PdNi2Nb3Ti6 (No. 65) by r2SCAN → volume of the conventional unit cell (Z = 2) 376.8 Å³
NiWTa (No. 46) by HISS → volume of the conventional unit cell (12 atoms) 174.4 Å³, volume per atom 14.53 Å³
WRu4Al3 (I4/mmm) by SevenNet-l3i5 (machine-learned potential) → volume of the conventional unit cell 224.5 Å³, number of formula units Z 2, volume per atom 14.03 Å³
Ti2ZrHfP2 (No. 107) by r2SCAN → volume of the conventional unit cell 195.0 Å³, number of formula units Z 2
TiYO3 (No. 148) by r2SCAN+U → volume of the conventional unit cell (hexagonal axes) 377.1 Å³, number of formula units Z 6
ordered Ga0.75Al0.25N (No. 156) by PBEsol → volume of the conventional unit cell 178.4 Å³, number of atoms in the cell 16, volume per atom 11.15 Å³
LiAg2 (Fd-3m) by MACE-MPA-0 (machine-learned potential) → volume of the conventional unit cell (Z = 8) 487.3 Å³
antiperovskite AlLu3C by r2SCAN → volume of the conventional unit cell (Z = 1) 105.0 Å³, volume per atom 20.99 Å³
In2PSb (No. 160) by MACE-MPA-0 (machine-learned potential) → volume of the conventional unit cell (hexagonal axes) 374.4 Å³, number of formula units Z 3
Co4Sc5Si (No. 123) by PBEsol → volume of the conventional unit cell 151.1 Å³, number of formula units Z 1
γ-germanium monoselenide (No. 186) by LDA → volume of the conventional unit cell (Z = 4) 177.2 Å³
LaCo4Al3 (R-3m) by PET-OMat-S (machine-learned potential) → volume of the conventional unit cell (hexagonal axes) 351.4 Å³, number of atoms in the cell 24
In7P4As2Sb (No. 160) by r2SCAN → volume of the conventional unit cell (hexagonal axes, 42 atoms) 1168 Å³
SbCoF6 (R-3) by r2SCAN → volume of the conventional unit cell (hexagonal axes) 343.4 Å³, number of formula units Z 3
Li4PdYb (No. 216) by MACE-MPA-0 (machine-learned potential) → volume of the conventional unit cell 440.7 Å³, number of atoms in the cell 24, volume per atom 18.36 Å³
Sn2W2Se7Te (No. 156) by rev-vdW-DF2 → volume of the conventional unit cell 283.9 Å³, number of formula units Z 1
Pb2Sr (No. 164) by r2SCAN → volume of the conventional unit cell 105.3 Å³, number of atoms in the cell 3, volume per atom 35.09 Å³
RbTl2HgBr5 (I4/mcm) by r2SCAN+rVV10 → volume of the conventional unit cell 1168 Å³, number of formula units Z 4
Ga2Ca (No. 74) by r2SCAN → volume of the conventional unit cell (12 atoms) 251.4 Å³
PbCNi3 (Pm-3m) by PBE → volume of the conventional unit cell 61.78 Å³, number of atoms in the cell 5
AgK2F3 (No. 164) by WC → volume of the conventional unit cell (6 atoms) 102.7 Å³
Rb3InAs2 (Ibam) by r2SCAN+rVV10 → volume of the conventional unit cell (Z = 4) 864.5 Å³
PbCa4GeO8 (No. 65) by r2SCAN → volume of the conventional unit cell (Z = 2) 372.9 Å³
KSbSeTe (No. 160) by LDA → volume of the conventional unit cell (hexagonal axes, Z = 3) 370.4 Å³, volume per atom 30.87 Å³
SbAlF6 (No. 148) by PBEsol → volume of the conventional unit cell (hexagonal axes) 342.1 Å³, number of formula units Z 3, volume per atom 14.25 Å³
CoMo5Ti2 (No. 47) by PET-OMat-S (machine-learned potential) → volume of the conventional unit cell (Z = 1) 121.3 Å³
MgV3(SO4)6 (P1) by r2SCAN+U → volume of the conventional unit cell (34 atoms) 436.9 Å³
MnMgO3 (No. 161) by HSE06 → volume of the conventional unit cell (hexagonal axes) 279.9 Å³, number of atoms in the cell 30
Ti3TaC2Si2 (No. 25) by HSE06 → volume of the conventional unit cell 109.6 Å³, number of atoms in the cell 8
Co4WTa5 (No. 123) by PBEsol → volume of the conventional unit cell (10 atoms) 143.6 Å³
TlSbO3 (No. 148) by rev-vdW-DF2 → volume of the conventional unit cell (hexagonal axes) 542.7 Å³, number of atoms in the cell 30, volume per atom 18.09 Å³
BiNiEr (No. 216) by LDA → volume of the conventional unit cell 246.5 Å³, number of formula units Z 4